* alpha-Al₂O₃, C-H pair (C_Al–Hᵢ): HSE06 (remark: C_Al–H_i(-2) has rearranged away from the named sites; the host may rearrange around C_Al–H_i(-3)) transition level ε(2-/3-) measured from the VBM 6.51 eV, transition level ε(2-/3-) measured down from the CBM 1.59 eV
* corundum-type O₃V₂: r2SCAN modulus of rigidity 92 GPa, modulus of elasticity 239 GPa [experiment: shear modulus = 81.2 GPa (α-Al2O3 type (trigonal), single crystal, 298 K, Hill average, ultrasonic pulse)]
* BaSi2-type BaGe₂: r2SCAN+rVV10 crystallographic density D_x 5.22 g/cc, energy relative to the most stable decomposition products -48 meV atom⁻¹, cohesive energy (E_coh) 4.09 eV atom⁻¹ [experiment: density = 5.14 g/cm³ (orthorhombic BaSi2 type)]
* Rb₂Co(H₂P₂O₇)₂·2H₂O in P1̄: r2SCAN+U and HSE06 ε(0) 5.4
* CuNi₂Pt₂ in Immm: r2SCAN + SOC magnetocrystalline anisotropy constant 4.10 MJ/m³, anisotropy energy E_ani 0.83 meV per magnetic atom, magnetocrystalline anisotropy field μ₀H_A 27 T, magnetic hardness parameter κ 5.92, theoretical maximum energy product 29 kJ/m³, total spin magnetisation (μ₀M_spin) 0.38 T
* LiO₄RbW in Cc: HSE06 theoretical lowest direct bandgap 6.49 eV, theoretical energy gap including spin-orbit interaction 6.46 eV, theoretical direct gap E_g,dir with spin-orbit coupling included 6.49 eV
* Y3Zn3Al2 in Cmcm: r2SCAN average Bader volume of Y 17.7 Å^3, average Bader volume of Zn 25.8 Å^3, average Bader volume of Al 19.5 Å^3
* In₈MoSb₁₅Sn₃TeZn₄ in Pm: r2SCAN+rVV10 crystallographic density D_x 5.70 g/cc, energy relative to the most stable decomposition products 89 meV atom⁻¹, cohesive energy (E_coh) 2.85 eV atom⁻¹, DOS(E_F) 0.08 per eV per atom
* empressite (AgTe): LDA (remark: it relaxed far from the starting structure) theoretical lowest direct bandgap 0.39 eV [experiment: band gap = 0.73 eV (orthorhombic)]
* GeRb₂S₃ in C2/m, H at an interstitial site (Hᵢ): r2SCAN+rVV10 with HSE06 band edges zero-phonon line for electron capture in charge state 0 1.84 eV, structural relaxation energy after a defect of charge 0 captures an electron 1.76 eV
* stannite CuInS₄Zn₂ in I4̄2m: r2SCAN isotropic average of the static dielectric tensor 9.6, mean polar phonon frequency 38 meV, mean energy of the phonon modes ⟨E_ph⟩ 25 meV
* CaLa₃Ru in Pm3̄m: r2SCAN modulus of rigidity 16.6 GPa, modulus of elasticity 43.5 GPa, Poisson's ratio ν 0.32, crystallographic density D_x 5.12 g/cc, hydrostatic bulk modulus 39.3 GPa, A^U 0.01
* CuSTeY in P2₁/c, Te-on-S antisite (Te_S), in the growth limit that most favours this defect: r2SCAN with HSE06 band edges defect formation enthalpy with the Fermi energy at midgap 0.57 eV
* CsAgBiBr6 in C2: HSE06 theoretical VBM–CBM gap 1.22 eV
* Ge₂IrRhZr₂ in Pmc2₁, Mössbauer signal from 193Ir nuclei: r2SCAN isomer shift at Ir nuclei with respect to a metallic Ir absorber -0.09 mm/s
* Fe₂MoO₄ in C2/m, absolute temperature 600 K: r2SCAN+U phonon frequency at 50% of cumulative κ_lat (grain size 100 nm) 90 cm-1, phonon frequency at 90% of cumulative κ_lat (grain size 100 nm) 192 cm-1
* KNa2YSi6O15 in Imma: r2SCAN rms atomic displacement of potassium per Cartesian direction at 0 K 0.071 Å, rms atomic displacement of sodium per Cartesian direction at 0 K 0.066 Å, rms atomic displacement of yttrium per Cartesian direction at 0 K 0.035 Å, rms atomic displacement of silicon per Cartesian direction at 0 K 0.043 Å, rms atomic displacement of oxygen per Cartesian direction at 0 K 0.060 Å
* Cs2K2BeBi2 in R-3m: PET-MAD-S 1.6 (machine-learned potential) (remark: without LO-TO splitting) highest phonon wavenumber at q = 0 (without LO–TO splitting) 672 cm-1
* C₁₈H₁₄N₂O₃ in P1̄: r2SCAN+rVV10 m_e* at 5° from b 5.9 m₀, effective electron mass at 17° to the a* axis 20 m₀
* ScAlN2 in Pmc21, electrons: HSE06 + SOC Seebeck coefficient α for a doping density of 1e+18/cm³ at 600 K -662 uV/K, Seebeck coefficient α for a doping density of 1e+19/cm³ at 600 K -464 uV/K, Seebeck coefficient α for a doping density of 1e+20/cm³ at 600 K -274 uV/K, Seebeck coefficient α for a doping density of 1e+21/cm³ at 600 K -114 uV/K
* VWGeSi3 in Amm2: PBEsol density of states within about 0.4 eV of the Fermi energy 0.331 states/eV per atom
* Hf₂S₂Se₄V in C2, lattice parameters set to SnHf₂S₂Se₄ values: LDA magnetization M 0.11 μ_B/atom
* L12 CuPt₃ in Pm3̄m: r2SCAN density of states at the Fermi energy including spin-orbit interaction 0.84 per eV per atom, SOC-corrected cohesive energy 4.95 eV atom⁻¹
* B2 GaNi: GAM density of states within about 0.2 eV of the Fermi energy 0.442 states/eV per atom, average v_F 6.764 10⁵ m/s